Computed values

| Compound | Symmetry | System | Functional | Remark | Result |
|---|---|---|---|---|---|
| PON | Cc | - | r2SCAN meta-GGA | - | hole effective mass at 6° from the c axis 1.2 m_e; hole effective mass along b 4.3 m_e; effective mass of holes at 6° to the bc-plane normal 8.2 m_e |
| Li₂Fe₂TiO₅ | P1 | - | r2SCAN+U shifted to the HSE06 gap | - | static refractive index n(0) 2.25; electronic dielectric constant 5.08; optical constant n at 589 nm 2.50; long-wavelength birefringence 0.051; optical birefringence at 589 nm 0.098; lowest photon energy with direct absorption coefficient α_dir ≥ 1 μm⁻¹ 2.37 eV |
| Sr7CaIr2O12 | R32 | - | r2SCAN meta-GGA | - | saturation magnetic polarisation Js 0.073 T |
| In₃(PO₄)₂ | I-43d | - | r2SCAN meta-GGA | - | ratio of bulk to shear moduli (K/G) 3.15; P-wave velocity VP 4.56 km s⁻¹; transverse wave speed cT 2.15 km s⁻¹; average acoustic velocity 2.42 km s⁻¹; T_Debye 304 K; κL,min 0.87 W m-1 K-1 |
| CsRb2K(TeO3)2 | P321 | - | r2SCAN meta-GGA | - | ratio of bulk to shear moduli (K/G) 2.33; P-wave velocity VP 3.00 km s⁻¹; transverse wave speed cT 1.57 km s⁻¹; average acoustic velocity 1.76 km s⁻¹; T_Debye 182 K; κL,min 0.42 W m-1 K-1 |
| Sr2SnS4 | Ama2 | holes | r2SCAN + spin-orbit coupling | - | Seebeck coefficient S at T = 900 K and doping concentration 1e+18 cm⁻³ 792 uV/K; Seebeck coefficient S at T = 900 K and doping concentration 1e+19 cm⁻³ 593 uV/K; Seebeck coefficient S at T = 900 K and doping concentration 1e+20 cm⁻³ 395 uV/K; Seebeck coefficient S at T = 900 K and doping concentration 1e+21 cm⁻³ 200 uV/K |
| Ba₂Ca₃Bi₄ | P2₁/c | n-type conduction | r2SCAN + spin-orbit coupling | The undoped crystal's own electrons and holes change the coefficient by 10 μV/K or more up to 10¹⁸ per cm³ at 300 K, up to 10²⁰ at 600 K and up to 10²⁰ at 900 K, and the second set's often at heavier doping and lower temperature too. Those values, of which some even have their sign reversed, hang on the gap, and on giving electrons and holes the same relaxation time. r2SCAN usually makes a gap too narrow. HSE06 gives these bands a gap of 0.31 eV | Seebeck coefficient S at T = 900 K and doping concentration 1e+18 cm⁻³ 110 uV/K; Seebeck coefficient S at T = 900 K and doping concentration 1e+19 cm⁻³ 100 uV/K; Seebeck coefficient S at T = 900 K and doping concentration 1e+20 cm⁻³ -25 uV/K; Seebeck coefficient S at T = 900 K and doping concentration 1e+21 cm⁻³ -144 uV/K |
| SrSi₇N₁₀ | Pc | nitrogen on the silicon site, Wyckoff position 2a (0.65, 0.38, 0.28) | HSE06 hybrid DFT | further charges may be stable | (2-/3-) defect level above the top of the valence band 3.66 eV; (2-/3-) defect level below the bottom of the conduction band 1.66 eV |
| α-SnO | P4/nmm | Ag substituting for Sn, 1 in 16 | AM05 | - | average DOS within approximately ±0.4 eV of the Fermi level 0.105 states/eV per atom |
| Ta₂RuPd₆ | C2/m | - | r2SCAN meta-GGA | - | shortest Ta–Ru distance 2.65 angstrom; shortest Ta–Pd distance 2.66 angstrom; shortest Pd–Pd bond length 2.69 angstrom |
| La₄YN₅ | I4 | - | r2SCAN meta-GGA | - | valence-band separation Ev1 − Ev2 0.00 eV |
| Sc₅Pd₆Cu | Immm | - | r2SCAN meta-GGA | - | optical reflectivity R at 450 nm 34 %; optical reflectivity R at 550 nm 38 %; optical reflectivity R at 633 nm 48 %; optical reflectivity R at 650 nm 53 % |
| SrSn₃S₄ | Pm | - | r2SCAN meta-GGA | - | density 4.65 g/cc; E_compound − E_competing phases 36 meV/atom; cohesion energy 3.87 eV per atom |
| Si₂C | P2/m | neutral interstitial carbon, 24-site supercell | LAK | - | average DOS within approximately ±0.4 eV of the Fermi level 0.131 states/eV per atom |
| Ba₂SbZnN | P4/mmm | - | SevenNet-l3i5 (machine-learned potential) | - | enthalpy of formation -0.34 eV per atom |
| stannite Cu₂ZnGeTe₄ | - | cobalt substituting for copper, substitution level 1/8 | HSE06 hybrid DFT | doubtful: the moment doesn't fit the electron count, so bands are partly filled on this k-mesh | theoretical width of the largest electronic gap close to EF 0.248 eV; theoretical gap between the highest occupied and lowest unoccupied levels 0.000 eV; net spin magnetization integrated over the cell 2.75 μ_B; maximum local spin moment 2.430 μ_B |
| Ti₂CAs | P6₃/mmc | - | r2SCAN meta-GGA | - | 3d-projected local density of states at the Fermi level per eV per titanium atom 0.87; 2p-projected local density of states at the Fermi level per eV per carbon atom 0.15; 4s-projected local density of states at the Fermi level per eV per arsenic atom 0.013; 4p-projected local density of states at the Fermi level per eV per arsenic atom 0.58 |
| YScIr₄ | F-43m | - | r2SCAN meta-GGA | - | cell volume per atom 17.2 Å³ per atom |
| Mg₃Rh₃Ga | Cmmm | - | r2SCAN meta-GGA | - | width of the photon-energy range with hyperbolic dispersion 0.00 eV; mean imaginary dielectric constant ε₂ due to interband transitions at wavelengths of 800 to 2500 nm 22 |
| HgZnS₂ | Pmn2₁ | n-type conduction | r2SCAN + spin-orbit coupling | - | Seebeck coefficient S at T = 600 K and doping concentration 1e+18 cm⁻³ -318 uV/K; Seebeck coefficient S at T = 600 K and doping concentration 1e+19 cm⁻³ -144 uV/K; Seebeck coefficient S at T = 600 K and doping concentration 1e+20 cm⁻³ -48 uV/K |
| MoMgZn₂ | P4/mmm | in the unit cell of MoAgZn₂ | DFT (PBEsol) | - | ρλ perpendicular to the c-axis 8.283 10⁻¹⁶ Ω m²; out-of-plane (c-axis) ρλ product 13.50 10⁻¹⁶ Ω m² |
| Ag₂Sc₂GeO₆ | C2/m | at T = 300 K | r2SCAN meta-GGA | - | frequency below which phonons contribute 50% of κL in 100 nm grains 115 cm^-1; frequency below which phonons contribute 90% of κL in 100 nm grains 258 cm^-1 |
| Cu₂Al₂Te₃Se | C2 | at T = 300 K | r2SCAN+rVV10 | - | third-order force as a percentage of the second-order force for classical thermal displacements 20; 100 × τ_4ph⁻¹/τ_total⁻¹ for heat-carrying modes 15; percentage contribution of tunneling to thermal conductivity 1 |
| Sr₂MnSbO₆ | I4/m | - | r2SCAN+U | - | theoretical band-gap energy 0.81 eV |
| MoO(P₂O₇) | C2/m | at T = 300 K | r2SCAN+rVV10 | - | median speed of the phonons responsible for heat conduction along the easiest heat-flow direction 2.8 km s⁻¹; median relaxation time of heat-carrying phonons along the highest-κ direction 4.2 ps |
| Fr₂Te₂Se₃ | C2/m | - | r2SCAN+rVV10 | - | density of states at the Fermi energy including spin-orbit interaction 0.07 per eV per atom |
| SrPtZn₂Al | Imm2 | - | r2SCAN meta-GGA | - | ε1 at 633 nm -17; imaginary part of the dielectric function at 633 nm 16 |
| CuInBr₄ | I-4 | - | r2SCAN meta-GGA | doubtful | directional harmonic mean hole mass ⟨1/mh*⟩⁻¹ 2.389 m_e |
| Rh5Si3 | Pbam | - | r2SCAN meta-GGA | - | ε1 at 633 nm 3.6; imaginary part of the dielectric function at 633 nm 28 |
| RbCuScS₃ | Cmcm | - | r2SCAN meta-GGA | - | 4p-projected electron count per Rb site in the occupied bands 6.0; occupied Rb 4p band center relative to the Fermi level -10.50 eV; 3d-projected electron count per Cu site in the occupied bands 9.5; occupied Cu 3d band center relative to the Fermi level -2.56 eV; 3d-projected electron count per Sc site in the occupied bands 1.7; 3p-projected electron count per S site in the occupied bands 4.9 |
| InAsSb (Sb content 56.25%)/InAsSb (Sb content 25%) heterojunction, pseudomorphic on InP₀.₃₇₅Sb₀.₆₂₅(110) | - | - | HSE06 + spin-orbit coupling | a layer has next to no gap | barrier height for electrons going from the first layer to the second layer -0.311 eV; barrier height for holes going from the first layer to the second layer 0.173 eV; theoretical Eg(first layer) 0.032 eV; theoretical Eg(second layer) -0.106 eV |
| CsLaCuCl₅ | C2/c | - | r2SCAN+rVV10 | - | E_hull 107 meV/atom; cohesion energy 4.06 eV per atom; density 3.30 g/cc |